DFT results

r²SCAN run on Au2Cr2O7 [C2/m] finished: average Au-site bond length (6 nearest neighbors) = 2.453 angstrom